DFT results

hexagonal Cs3PtI (No. 187) by HSE06 => calculated smallest direct band-gap energy Eg,dir 2.99 eV
orthorhombic Ba2GaSbS5 (No. 62) by HSE06 => calculated smallest direct band-gap energy Eg,dir 3.06 eV
cubic K3AsO3 (No. 198) by HSE06 => calculated smallest direct band-gap energy Eg,dir 4.81 eV
orthorhombic CsVN2 (No. 64) by HSE06 => calculated smallest direct band-gap energy Eg,dir 2.11 eV
trigonal VSBr (No. 164) by r2SCAN+rVV10 => calculated smallest direct band-gap energy Eg,dir 0.38 eV
orthorhombic barium metaborate (No. 19) by r²SCAN => calculated smallest direct band-gap energy Eg,dir 5.81 eV
monoclinic ditin trioxide (No. 14) by HSE06 => calculated smallest direct band-gap energy Eg,dir 2.61 eV
tetragonal CrTiSbO6 (No. 102) by r²SCAN => calculated smallest direct band-gap energy Eg,dir 1.59 eV